Sr₂Rh₃PtAs₄ (P-4m2, no. 115) by r²SCAN -> field gradient Vzz (Sr) -0.42 ×10²¹ V/m², field gradient's asymmetry (Sr) 0.42, quadrupole coupling size (Sr) 3.08 MHz, highest NQR line (Sr) 0.505 MHz
CuGa₂AsTe₂ (I-4m2, no. 119), antisite arsenic on the tellurium sublattice (As(Te)), Δμ at the growth limit of lowest defect ΔH_f by r2SCAN+rVV10 with HSE06 band edges -> formation energy with Fermi level at valence band top (charge 0) 0.64 eV, formation energy with Fermi level at valence band top (charge -1) 0.67 eV
BaAu₂BiAs (P2₁/m, no. 11) by r2SCAN+rVV10 -> colour CIELAB (L*) 74, colour CIELAB (a*) 2, colour CIELAB (b*) -1, colour CIELAB (C*) 2
Sc2CF2 (R-3m) by PET-MAD-S 1.6+D3(BJ) (machine-learned potential) (remark: without LO-TO splitting) -> top optical phonon 685 cm-1
BaAg₃Ga (I4mm, no. 107) by HSE -> energy of formation -0.2 eV/atom
cubic NbN(100) covered by HfTe₃(001) by r2SCAN+rVV10 -> work of separation 1.06 J/m², shortest distance across 3.02 Å, contact potential 1.89 eV
CaGaO(BO₃) (Ccc2, no. 37), lithium-for-calcium substitution (Li(Ca)) by DD-RSH-CAM -> transition level above valence band (+1/0) 2.62 eV, transition level below conduction band (+1/0) 5.73 eV, transition level above valence band (0/-1) 3.07 eV, transition level below conduction band (0/-1) 5.28 eV
BeCd₂ZnAs₈ (C222, no. 21) by r2SCAN+rVV10 -> calculated band gap 1.0 eV
Cd₃BeS₄ (I-42m, no. 121), lithium-for-beryllium substitution (Li(Be)), Δμ at the growth limit of lowest defect ΔH_f by r2SCAN with HSE06 band edges -> formation energy with Fermi level at valence band top (charge +2) 1.49 eV, formation energy with Fermi level at valence band top (charge +1) 1.02 eV, formation energy with Fermi level at valence band top (charge 0) 1.46 eV, formation energy with Fermi level at valence band top (charge -1) 1.67 eV
MgSi (P21/m) by r²SCAN -> resistivity times mean free path along worst axis 31.6 ×10⁻¹⁶ Ω m²
Te₂O₅(001)/hexagonal GaN(10-10) interface by r2SCAN+rVV10 with HSE06 band edges -> valence offset (film less substrate) -1.35 eV, conduction offset (film less substrate) -1.21 eV
BaAu7Ge2 (Cmmm) by r²SCAN -> interband ε2 (0.5 eV) 38, interband ε2 (0.75 eV) 36, interband ε2 (1 eV) 32, interband ε2 (1.25 eV) 25, interband ε2 (1.5 eV) 22, interband ε2 (2 eV) 11
TlPbBr₃ (Cmcm, no. 63), sulfur-for-bromine substitution (S(Br)) (2-fold site), 1/18 substitution by r²SCAN -> net spin moment of the cell 1 μB, largest spin moment on one atom 0.291 μB
Mg₃FeAl₉Si₅ (10-10) (P-62m, no. 189), Mg-terminated, with Al beneath by r²SCAN -> outer atoms move out from slab middle (Mg) -0.12 Å
TlNbSe2 (P-6m2), double counting: fixed, bands: r2scan, kelvin: 600 by r2SCAN+DMFT at 600 K with a fixed double counting, paramagnetic -> paramagnet's gap by DMFT 0.0 eV, mass enhancement by DMFT 1.12, electronic heat capacity coefficient γ by DMFT, per formula unit 5.5 mJ/(mol K²), lasting local moment by DMFT 0.19 μB, instantaneous local moment by DMFT 1.69 μB
CsBi2F7 (Cmmm), (100) surface, 14.5 Å film by GGA-PBEsol -> surface ionization energy 6.6 eV